Calculated properties

Formula; Space group; Method; Result
ScHfAu; C2/m; r²SCAN; calculated VBM–CBM gap 0.00 eV
InGa5As4; R3m; r²SCAN+rVV10; "Re(ε) at 633 nm 12; imaginary part of the dielectric constant at a wavelength of 633 nm 6.4"
C₈HN₄O₂Rb; P2₁/c; r²SCAN+rVV10; "energy above hull (E_hull) 286 meV/atom; cohesive energy 5.80 eV atom⁻¹; density 2.14 g/cm^3"
SrCaNBr; R3m; r²SCAN; "lowest ω_opt(Γ) (< 0 if imaginary) 86.39 cm⁻¹; κ_l,avg (300 K) 3.949 W/m·K; 300 K lattice thermal conductivity (LTC) transverse to the c axis 4.566 W/m·K; lattice contribution to the c-axis thermal conductivity at 300 K 2.716 W/m·K; mean phonon thermal conductivity κ_ph at 300 K, excluding phonon-isotope scattering 3.987 W/m·K"
TiTaMo2; Pmmm; r²SCAN+SOC; "DOS near E_F (about ±0.2 eV) 1.097 states/eV per atom; average Fermi velocity 4.678 10⁵ m/s"
TiTaVRh; P4mm; r²SCAN; bulk resistivity times mean free path along the axis where the product is largest 40.7 ×10⁻¹⁶ Ω m²
Sr₂Ca₂Pt₃; R-3m; r²SCAN; bulk resistivity times mean free path along the axis where the product is largest 42.5 ×10⁻¹⁶ Ω m²
Fe₈Ti₃O₁₈; P3; r²SCAN+U; K_0 191 GPa